## MgHg₄Te₅ (I4̄m2), (100)-oriented surface, outermost layer MgHg₄Te₅, subsurface MgHg₄Te₅, from the bulk band edges
r²SCAN+rVV10 results
surface ionization potential (IP): 5.2 eV

## double perovskite Sr₂AlTaO₆ (Fm3̄m), (111)-oriented surface, outermost layer a half-occupied layer of Al, subsurface SrO₃, from the bulk band edges
DFT-HSE06 results
surface ionization potential (IP): 5.4 eV